compound & symmetry & functional & result \\
\hline
Hf3N2O3 & Cmcm & r²SCAN & unit cell volume (32 atoms) 446.4 Å³ \\
PtCs2C2 & P-3m1 & r²SCAN & unit cell volume (Z = 1) 146.1 Å³ \\
Nb2Hf2CN3 & P2/m & PBEsol & unit cell volume 88.75 Å³; number of formula units Z 1 \\
Al3RhRu2 & Cmmm & PBEsol & unit cell volume 157.7 Å³; number of formula units Z 2; volume per atom 13.14 Å³ \\
CuRh2Nb & P4/mmm & PET-OMat-S (machine-learned potential) & unit cell volume 57.69 Å³; number of formula units Z 1; volume per atom 14.42 Å³ \\
Zr2HfN & Immm & r²SCAN & unit cell volume 145.0 Å³; number of atoms in the cell 8 \\
GaSbSeTe2 & C2/m & BEEF-vdW & unit cell volume 696.2 Å³; number of formula units Z 4; volume per atom 34.81 Å³ \\
Sn4PbS5 & R-3m & PET-OMat-S (machine-learned potential) & unit cell volume (hexagonal axes) 761.9 Å³; number of atoms in the cell 30; volume per atom 25.40 Å³ \\
Ba3SSe2 & Immm & LDA & unit cell volume 396.5 Å³; number of formula units Z 2 \\
Mg3AsCl3 & Pm & r²SCAN & unit cell volume (Z = 1) 199.6 Å³ \\
gamma-brass Zn8Cu5 & - & PBE & unit cell volume 701.1 Å³; number of atoms in the cell 52 \\
In25Se24 & Cm & r²SCAN+rVV10 & unit cell volume 2883 Å³; number of formula units Z 2 \\